DFT results

Formula & Space group & Case & Functional & Remark & Result \\
\hline
triclinic CoLa$_{4}$Si & P-1, no. 2 & - & r2SCAN meta-GGA & - & states at the Fermi level per eV per atom of its element (La 5d) 0.73; states at the Fermi level per eV per atom of its element (La 4f) 0.074; states at the Fermi level per eV per atom of its element (Co 3d) 0.65; states at the Fermi level per eV per atom of its element (Si 3p) 0.24 \\
rhombohedral ordered Hf$_{0.5}$Ti$_{0.5}$F$_{3}$ & R-3m, no. 166 & - & HSE06 hybrid DFT & - & calculated band gap 2.59 eV \\
Tl2Pb3HfSe6 & C2/m & - & r2SCAN+rVV10 & - & electrons per atom (filled shells, Tl 6s) 1.9; band centre from the valence band top (filled shells, Tl 6s) -4.67 eV; electrons per atom (filled shells, Tl 6p) 1.1; electrons per atom (filled shells, Pb 6s) 1.9; band centre from the valence band top (filled shells, Pb 6s) -7.77 eV; electrons per atom (filled shells, Pb 6p) 1.6 \\
tetragonal ordered CdTe$_{0.5}$Se$_{0.25}$S$_{0.25}$ & I-42m, no. 121 & H$_{i}$ & HSE06 hybrid DFT & - & transition level above valence band (+1/0) 1.36 eV; transition level below conduction band (+1/0) 0.01 eV \\
tetragonal AlInP$_{2}$(112) [zincblende (110)]/tetragonal InGaP$_{2}$(100) [zincblende (110)] heterostructure, coincidence cell 4 & - & - & r2SCAN+rVV10 with HSE06 band edges & not checked against measurements & valence offset (film less substrate) -0.31 eV; conduction offset (film less substrate) 0.10 eV \\
monoclinic hafnium oxide & - & Si$_{i}$ & HSE06 hybrid DFT & further charges may be stable & transition level above valence band (+4/+2) 3.24 eV; transition level below conduction band (+4/+2) 2.48 eV; transition level above valence band (+2/0) 4.67 eV; transition level below conduction band (+2/0) 1.05 eV \\
trigonal SnFe$_{2}$Ba$_{3}$O$_{9}$ & P-3m1, no. 164 & - & r2SCAN+U & - & shear modulus 90.5 GPa; Young's modulus 224 GPa; Poisson ratio 0.24; density 6.69 g/cm³; hydrostatic bulk modulus 144 GPa; universal anisotropy index 0.19 \\
monoclinic MoTaCa$_{2}$O$_{6}$(11-2) surface & P2$_{1}$/c, no. 14 & - & r2SCAN meta-GGA & - & surface energy 1.50 J/m² \\
tetragonal ordered ScIn$_{0.75}$Ga$_{0.25}$ & P4/mmm, no. 123 & - & r2SCAN meta-GGA & - & log moment slope with log volume 0.65; hydrostatic bulk modulus 74.0 GPa \\
tetragonal AuTiHf$_{2}$ & P4/mmm, no. 123 & - & r2SCAN meta-GGA & - & field gradient's asymmetry (Hf) 0.00; field gradient Vzz (Ti) 1.06 ×10²¹ V/m²; field gradient's asymmetry (Ti) 0.00 \\
Sr2AgBiS4 & P2/m & - & r2SCAN+rVV10 shifted to the HSE06 gap & - & refractive index at long wavelengths 2.61; electronic permittivity 6.79; refractive index at 589 nm 2.84; birefringence at long wavelengths 0.145; birefringence at 589 nm 0.277; onset of direct absorption at 1 per μm 2.32 eV \\
tetragonal Bi$_{2}$LuO$_{4}$I & P4/mmm, no. 123 & holes & HSE06+SOC & - & Seebeck coefficient at 600 K (doping 1e+18 per cm³) 671 μV/K; Seebeck coefficient at 600 K (doping 1e+19 per cm³) 473 μV/K; Seebeck coefficient at 600 K (doping 1e+20 per cm³) 275 μV/K; Seebeck coefficient at 600 K (doping 1e+21 per cm³) 97 μV/K \\